[r2SCAN] tetragonal Sc2AsSe (P4/mmm, tetragonal): 3d-projected electron count per Sc site in the occupied bands = 1.9, E_F-referenced center of mass of the occupied Sc 3d partial DOS = -3.35 eV, 4s-projected electron count per As site in the occupied bands = 1.6, E_F-referenced center of mass of the occupied As 4s partial DOS = -11.57 eV, 4p-projected electron count per As site in the occupied bands = 4.1, E_F-referenced center of mass of the occupied As 4p partial DOS = -3.38 eV